Compound	Symmetry	Case	Theory	Result
tetragonal magnesium tin nitride (MgSnN2)	I-42d	H at an interstitial site	r2SCAN with HSE06 band edges	transition level above valence band (+1/0) 2.15 eV; transition level below conduction band (+1/0) 0.03 eV
monoclinic Bi2Se3O10(110)/fluorite calcium fluoride (111)	-	-	r2SCAN+rVV10	work of separation 0.34 J/m²; shortest distance across 2.18 Å; interface dipole 0.41 eV